First-principles data

crystal, space group, method, result
Cr1 Cu1 O6 Pt1, C2/c, r²SCAN+U, conventional cell volume (36 atoms) 367.2 Å³
N2S3O2, C2/c, r²SCAN+D3(BJ), unit cell volume 463.7 Å³; number of formula units Z 4
CaSiN₂ (calcium silicon nitride), P4₁2₁2, r²SCAN, cell volume V (Z = 4) 198.1 Å³
K2 S1 Sb2 Se3, P1, r²SCAN, unit cell volume (8 atoms) 261.0 Å³; volume per atom 32.63 Å³
Cd1 Hg3 Se1 Te3, R3m, MS-B86bl, cell volume V (hexagonal axes) 816.2 Å³; number of formula units Z 3
Mg8Cd7PbSn16P32, P-4, HSEsol, unit cell volume (Z = 1) 1592 Å³
Nb5 Te4, I4/m, MACE-MPA-0 (machine-learned potential), unit-cell volume 390.0 Å³; number of formula units Z 2
Ag2 Se2 Sr1, P-3m1, HSE06, unit-cell volume (5 atoms) 125.1 Å³
In3 Se4, R-3m, optB86b-vdW, "unit cell volume (hexagonal axes, 21 atoms) 614.7 Å³"
In1 Tc1, I4/mmm, r²SCAN+rVV10, volume of the unit cell 148.8 Å³; number of atoms in the cell 8
Nb5In, P4/mmm, PET-MAD-S 1.6 (machine-learned potential), volume of the unit cell 112.6 Å³; number of atoms in the cell 6
CaAg2SnTe4, I-42m, SevenNet-l3i5 (machine-learned potential), unit cell volume 584.2 Å³; number of atoms in the cell 16; volume per atom 36.51 Å³